First-principles data

tetragonal GaNi6W (P4/mmm), substitutional Al on the Ga site, 1 in 4 by DFT (r2SCAN) → near-Fermi-level density of states (DOS, window half-width ≈ 0.4 eV) 0.707 states/eV per atom